DFT results

GeO₂ in I4₁/amd, #141, temperature: 300, bands: hse06, carriers: electrons, doping: 19
functional: AMSET (r²SCAN's bands fitted to HSE06's, with spin-orbit coupling)
electron mobility at 300 K (AMSET): 349 cm² V⁻¹ s⁻¹
AMSET-calculated n-type mobility at 300 K along the axis with the second-highest mobility: 359 cm² V⁻¹ s⁻¹
relative contribution of polar optical phonons to electron scattering in the pure crystal at 300 K: 86 %
polar optical phonon scattering rate of electrons in the pure crystal at 300 K: 14.3 per ps
electron mobility at n = 10¹⁹ cm⁻³ and 300 K (AMSET): 160 cm² V⁻¹ s⁻¹
AMSET n-type conductivity at 300 K for n = 10¹⁹ cm⁻³: 257 S/cm